First-principles data

KTlIn2I8 (I-4m2, tetragonal) by r²SCAN+rVV10 → E_hull 55 meV atom⁻¹, E_coh per atom 2.46 eV atom⁻¹, crystal density 4.22 g/cm^3, E_form (SOC) -0.754 eV atom⁻¹
Pt3Tc/SiO2 interface by r²SCAN with HSE06 band edges (remark: a learned potential made the glass; doubtful) → p-type barrier height 4.31 eV
Ir3Cu (R-3m, rhombohedral) by HSE06 → average DOS within approximately ±0.2 eV of the Fermi level 0.582 states/eV per atom, Fermi-surface average of vF 7.163 10⁵ m/s
Ba2CuSb2 (C2/m, monoclinic) by r²SCAN+rVV10 → Ba 5d PDOS at EF (states/eV/Ba atom) 0.074, Cu 3d PDOS at EF (states/eV/Cu atom) 0.009, Sb 5s PDOS at EF (states/eV/Sb atom) 0.002, Sb 5p PDOS at EF (states/eV/Sb atom) 0.042
Y6O5F8 (P2_12_12, orthorhombic) by r2SCAN → E_hull 13 meV atom⁻¹, E_coh per atom 6.68 eV atom⁻¹, crystal density 5.11 g/cm^3
Tl3BiPu3Se8 (R-3m, rhombohedral) by r²SCAN+rVV10 → minimum Pu–Se interatomic distance 2.88 Å, minimum Bi–Se interatomic distance 2.97 Å, minimum Tl–Se interatomic distance 3.30 Å
Li2IrGa (F-43m, cubic) by r2SCAN (remark: metallic, and in good metals electrons carry most of the heat) → carrier thermal conductivity at 300 K according to the Wiedemann–Franz law 110 W/m·K, Pugh's ratio B/G 2.39, vl 4.34 km s⁻¹, shear sound velocity 2.25 km s⁻¹, vm 2.52 km s⁻¹, θ_Debye 318 K, κL,min 0.88 W/m·K
ordered RhAl1.5In1.5 (Pmc2_1, orthorhombic) by r2SCAN → volume per atom 18.3 Å³ per atom
KMoBr6 (C2/c) by r²SCAN+U+rVV10 → potassium 3p occupation number per atom 6.0, band center ε_3p − EF of occupied K states -12.12 eV, molybdenum 4d occupation number per atom 4.6, bromine 4p occupation number per atom 5.3, band center ε_4p − EF of occupied Br states -1.83 eV
Y2PdAg (P2_1/m, monoclinic) by r2SCAN → worst-axis ρ0λ 27.3 ×10⁻¹⁶ Ω m²
silicon monoselenide (Cmc2_1, orthorhombic) by r²SCAN+D4 → volume per atom 24.6 Å³ per atom
YBi2TaO7 (Imma, orthorhombic) by r2SCAN → Bader volume averaged over Y sites 12.8 Å^3, Bader volume averaged over Bi sites 18.0 Å^3, Bader volume averaged over Ta sites 8.8 Å^3, Bader volume averaged over O sites 14.3 Å^3
In2GaS4 (P2_1/m, monoclinic) by rev-vdW-DF2 → mean In–neighbor distance (3 nearest neighbors) 2.614 Å, mean Ga–neighbor distance (3 nearest neighbors) 2.372 Å
ordered ZnTe0.5Se0.5 (P-4m2, tetragonal), interstitial Zn (Zn_i) diffusion, ion charge: 2, path: the easiest by r²SCAN+rVV10 on a learned potential's paths → Em 0.21 eV
FeBe12 (I4/mmm) by r2SCAN → d ln μ/d ln V of the magnetic moment μ 1.84, bulk modulus 119 GPa
aluminium orthovanadate (Pnc2, orthorhombic) by r2SCAN → avg. Bader charge (Al) 2.60 e, avg. Bader charge (V) 2.37 e, avg. Bader charge (O) -1.24 e